First-principles data

formula & space group & system & experiment & theory & result \\
\hline
D019 LaAl3 & - & - & - & r²SCAN & cohesive energy (E_c) 4.16 eV per atom \\
KAlSiO4 & I-4, no. 82 & - & KAlSiO4 (kaliophilite): refractive index = 1.532 (at 589 nm) & HSE06+BSE & ground-state direct-exciton binding energy 1.114 eV; reflectance (589 nm) 5.337 %; refractive index at 589 nm 1.601 \\
Fr2AgAsCl6 & Fm-3m, no. 225 & (001) in-plane biaxial strain of +2.4% & - & r²SCAN & lowest optical phonon frequency at Γ (imaginary shown as negative) 29.71 cm-1; one-third of the trace of the high-frequency dielectric tensor 4.375; zero-frequency electronic refractive index (directional average) 2.092; birefringence (n_e − n_o) 0.079 \\
KIBr2 & P6_3/mmc, no. 194 & - & - & SevenNet-l3i5 (machine-learned potential) & enthalpy of formation -1.06 eV per atom \\
BaSrMgSbAs & Cmc2_1, no. 36 & - & - & r2SCAN + spin-orbit coupling & spin-splitting energy ΔE (VB) 8 meV; valence-band spin-splitting coefficient α 0.44 eV Å; CB spin splitting 0.00 meV; k-linear conduction-band spin-splitting coefficient 0.12 eV Å \\
Ta2Nb5Al & I4/mmm, no. 139 & - & - & r²SCAN & bandwidth of hyperbolic dispersion 0.00 eV; average imaginary part of the interband relative permittivity (800–2500 nm) 61 \\
VSeI & I-4m2, no. 119 & - & - & r2SCAN+rVV10 & splitting between the top valence band and the next same-spin band 0.00 eV \\
Na4MnCr3Se8 & R-3m, no. 166 & - & - & r²SCAN & enthalpy of formation -1.08 eV per atom \\